the study of a defect in HSE06 (with r2SCAN's lattice and size correction) gives Hf_Sc in TlScSiSeS3 [P21] a defect's acceptor level by HSE06, above the valence-band top of 2.90 eV.

the study of a defect in HSE06 (on r2SCAN+rVV10's structures) gives V_F in rorisite (CaClF) [P4/nmm] a defect's acceptor level by HSE06, above the valence-band top of 6.65 eV, a distance of the anion vacancy's deepest level from a band edge, by HSE06 of 1.86 eV and a defect's donor level by HSE06, below the conduction-band bottom of 1.86 eV.